r2SCAN run on Na2CdSiS4 [Pmn21] finished: calculated density = 2.68 g/cc, energy above the lowest-energy combination of other phases = 35 meV per atom, atomisation energy per atom = 3.53 eV atom⁻¹